Within EAM (force field), Ni2Mo [P63/mmc] (remark: without LO-TO splitting) is found to have a highest phonon wavenumber at q = 0 (without LO–TO splitting) of 394 cm^-1. Within DFT-HSE06, the (100) surface of Pt2Al [Pnma] (8.1 Å film) (remark: doubtful: it includes the strain energy of another functional's geometry) is found to have a surface energy per unit area of 2.0 J/m2. Within DFT-r2SCAN, tetragonal AgHg2GaS4 [I-42m] is found to have a convex hull distance ΔE_hull of 18 meV per atom, an atomization energy per atom of 2.73 eV/atom, a ρ of 6.19 g/cc and a SOC-corrected formation energy of -0.425 eV/atom. A lithium-for-aluminum substitution adjacent to a nitrogen-site vacancy in wurtzite aluminum nitride [P6_3mc] was studied in DFT-HSE06, where its trap level Et − Ev (-/2-) equals 5.46 eV and its trap depth Ec − Et (-/2-) equals 0.14 eV. Within DFT-r2SCAN, K6O(AsO4)Cl [F-43m] is found to have an O 2p electron count per atom (filled states) of 5.1, a band center ε_2p − E_VBM of occupied O states of -2.38 eV, a Cl 3p electron count per atom (filled states) of 5.8 and a band center ε_3p − E_VBM of occupied Cl states of -3.03 eV. the LaNi2(100) (Fd-3m)/calcium sulfide (100) (Fm-3m) interface was studied in r2SCAN+rVV10 (remark: this method failed a lab check: work of separation), where its ideal work of separation (W_sep) equals 0.927 J/m2. Ca3AsCl3 [Pm-3m] was studied in r2SCAN+rVV10, where its stiffness coefficient c11 equals 104 GPa, its stiffness coefficient c12 equals 12.7 GPa and its stiffness coefficient c44 equals 21.6 GPa. Within r2SCAN+rVV10 with HSE06 band edges, a tin selenide (100) (Pnma)/thallium indium diselenide (100) (I4/mcm) heterostructure is found to have a valence band lineup (film measured from the substrate) of 0.884 eV and a conduction band lineup (film measured from the substrate) of 0.918 eV. tetragonal Y2Rh3ZnGa4 [P-4m2] was studied in DFT-r2SCAN, where its energy width ΔE of the hyperbolic window equals 0.00 eV and its absorptive part ε2 of the interband dielectric function averaged from 800 to 2500 nm equals 41. Within DFT-HSE06, NbNi2 [Immm] is found to have a DOS within ~0.2 eV of EF of 0.490 states/eV per atom and an average Fermi velocity of 5.563 10⁵ m/s. C6H5Cl3KNO5Ru [P-1] was studied in DFT-HSE06, where its calculated energy band gap of an isolated layer equals 3.32 eV. orthorhombic Ba6Zn5In [Cmmm] was studied in DFT-r2SCAN, where its Ba 5p electron count per atom (filled states) equals 6.0, its normalized first moment of the occupied Ba 5p projected density of states about EF equals -14.10 eV, its Zn 3d electron count per atom (filled states) equals 10, its normalized first moment of the occupied Zn 3d projected density of states about EF equals -7.23 eV, its In 5s electron count per atom (filled states) equals 1.7 and its normalized first moment of the occupied In 5s projected density of states about EF equals -4.94 eV. Within DFT-r2SCAN, tetragonal La2ScRh3Ge4 [P-4m2] is found to have an electronic DOS at the Fermi energy of 0.55 per eV per atom. Within SCAN, trigonal YCuSe2 [P3m1] (remark: doubtful: it includes the strain energy of another functional's geometry) is found to have an E_f of -1.4 eV/atom. Within r2SCAN with HSE06 band edges, Sb on Ge's site in BeGeP2 [I-42d] (remark: further charges may be stable) is found to have a no. of unpaired electrons for defect charge +1 of 0.00 and a no. of unpaired electrons for defect charge 0 of 1. monoclinic gallium sesquisulfide [Cm] was studied in r2SCAN+rVV10 shifted to the HSE06 gap, where its calculated offset of the absorption onset above the band gap equals 0.27 eV, its threshold energy for direct absorption of 10 per micrometer equals 4.52 eV, its direct optical absorption coefficient α at λ = 589 nm equals 0.00 per μm and its ideal solar conversion efficiency of a 0.5 micron thick PV cell without phonon-assisted absorption equals 4.8 %.